Computed values

## Pb3GeTeSSe2 (space group C2/m)
MACE-MPA-0 (machine-learned potential) results
G_VRH: 20.70 GPa
isotropic Young's modulus in the Voigt–Reuss–Hill (VRH) scheme: 53.67 GPa
Poisson's ratio (Hill): 0.296
longitudinal wave speed c_L in a polycrystal: 3.128 km/s
transverse elastic wave velocity in the polycrystal: 1.683 km/s
Debye temperature from elastic constants: 182.7 K

## AgCuAl2Te4 (space group I-42m)
PET-OMat-S+D3(BJ) (machine-learned potential) results
G_VRH: 16.80 GPa
isotropic Young's modulus in the Voigt–Reuss–Hill (VRH) scheme: 45.62 GPa
stiffness matrix element C11: 66.13 GPa
stiffness matrix element C12: 48.88 GPa
stiffness matrix element C13: 45.03 GPa
stiffness matrix element C33: 69.61 GPa

## Cu2MgI4 (space group I-42m)
MACE-MPA-0 (machine-learned potential) results
G_VRH: 7.92 GPa
isotropic Young's modulus in the Voigt–Reuss–Hill (VRH) scheme: 20.36 GPa
stiffness matrix element C11: 21.80 GPa
stiffness matrix element C12: 13.17 GPa
stiffness matrix element C13: 12.15 GPa
stiffness matrix element C33: 23.66 GPa

## La2MnFe3As4 (space group P-4m2)
SevenNet-0 (machine-learned potential) results
remark: not the ground state
G_VRH: 25.40 GPa
isotropic Young's modulus in the Voigt–Reuss–Hill (VRH) scheme: 69.31 GPa
stiffness matrix element C11: 111.8 GPa
stiffness matrix element C12: 62.29 GPa
stiffness matrix element C13: 72.83 GPa
stiffness matrix element C33: 135.8 GPa

## AuCu3Zn4 (space group P4/mmm)
PET-OMat-S (machine-learned potential) results
G_VRH: 27.34 GPa
isotropic Young's modulus in the Voigt–Reuss–Hill (VRH) scheme: 75.81 GPa
stiffness matrix element C11: 144.8 GPa
stiffness matrix element C12: 81.11 GPa
stiffness matrix element C13: 108.4 GPa
stiffness matrix element C33: 116.8 GPa

## Ba3SeO6 (space group R-3)
PET-OMat-S+D3(BJ) (machine-learned potential) results
G_VRH: 26.61 GPa
isotropic Young's modulus in the Voigt–Reuss–Hill (VRH) scheme: 73.28 GPa
stiffness matrix element C11: 139.2 GPa
stiffness matrix element C12: 80.55 GPa
stiffness matrix element C13: 76.88 GPa
stiffness matrix element C33: 146.7 GPa

## Ca2Sb2O7 (space group C2/m)
PET-OMat-S (machine-learned potential) results
G_VRH: 28.22 GPa
isotropic Young's modulus in the Voigt–Reuss–Hill (VRH) scheme: 75.79 GPa
Poisson's ratio (Hill): 0.343
longitudinal wave speed c_L in a polycrystal: 5.479 km/s
transverse elastic wave velocity in the polycrystal: 2.679 km/s
Debye temperature from elastic constants: 350.3 K

## Mo2SiGe3 (space group Cm)
PET-OMAD-S (machine-learned potential) results
G_VRH: 133.1 GPa
isotropic Young's modulus in the Voigt–Reuss–Hill (VRH) scheme: 319.3 GPa
Poisson's ratio (Hill): 0.200
longitudinal wave speed c_L in a polycrystal: 6.495 km/s
transverse elastic wave velocity in the polycrystal: 3.979 km/s
Debye temperature from elastic constants: 537.3 K

## LiMnPO (space group Pmma)
MACE-MPA-0 (machine-learned potential) results
G_VRH: 15.55 GPa
isotropic Young's modulus in the Voigt–Reuss–Hill (VRH) scheme: 42.46 GPa
highest zone-center phonon frequency of the computed cell: 606.5 cm⁻¹
Poisson's ratio (Hill): 0.365
longitudinal wave speed c_L in a polycrystal: 4.891 km/s
transverse elastic wave velocity in the polycrystal: 2.255 km/s

## Rb2K2Mg4BiSb3 (space group I4mm)
r²SCAN results
G_VRH: 14.45 GPa
isotropic Young's modulus in the Voigt–Reuss–Hill (VRH) scheme: 35.77 GPa
mixing enthalpy with respect to P4mm RbKMg2Bi2 and P4mm RbKMg2Sb2: 0.680 meV per atom
Poisson's ratio (Hill): 0.238
longitudinal wave speed c_L in a polycrystal: 3.327 km/s
transverse elastic wave velocity in the polycrystal: 1.952 km/s

## Cs3K2AuAs2 (space group R-3m)
PBEsol results
G_VRH: 9.40 GPa
isotropic Young's modulus in the Voigt–Reuss–Hill (VRH) scheme: 24.13 GPa
stiffness matrix element C11: 33.71 GPa
stiffness matrix element C12: 13.23 GPa
stiffness matrix element C13: 6.73 GPa

## Co10NiPtAl4 (space group Imm2)
EAM (force field) results
G_VRH: 43.82 GPa
isotropic Young's modulus in the Voigt–Reuss–Hill (VRH) scheme: 119.7 GPa
highest zone-center phonon frequency of the computed cell: 336.0 cm⁻¹
mixing enthalpy with respect to Amm2 Co5NiAl2 and Amm2 Co5PtAl2: -0.789 meV per atom
Poisson's ratio (Hill): 0.366
longitudinal wave speed c_L in a polycrystal: 5.106 km/s